- polar orthorhombic hafnia, diffusion of interstitial Ru, charge state +2: HSE06 hybrid DFT (remark: this method missed its lab check) migration barrier along [0 0 1] 3.81 eV
- WSe2 (P63/mmc), Mo migration by the interstitial mechanism, bulk 2H, charge +2, unpaired electrons: 4: HSE06 hybrid DFT (remark: r2SCAN's barrier changed by -0.13 eV from the smaller supercell to the larger, so it may not be converged in the cell's size) (0 0 1) in-plane migration barrier 0.85 eV